Computed values

Compound  Symmetry  Functional  Net magnetic moment [μB per atom]
tetragonal mercury cadmium selenide (HgCdSe₂)  I4̄2d, #122  r2SCAN+rVV10  0.00
monoclinic NaLiAs₂Se₄  Pc, #7  r2SCAN+rVV10  0.00